DFT results

| Crystal | Space group | Functional | Energy given off on taking up solid Al [eV per Al atom] | Mass that the first step takes up as Al [%] |
|---|---|---|---|---|
| Tm-Co-Al compound Tm₂Co₂Al | Immm | DFT-r2SCAN | 0.89 | 7.2 |